r2SCAN with independent particles and HSE06's gap, at long wavelengths run on CoOs2As6 [#2], gap: HSE06, wavelength: 248, thickness: 500 finished: static refractive index in the independent-particle approximation = 4.29, long-wavelength birefringence in the independent-particle approximation = 0.349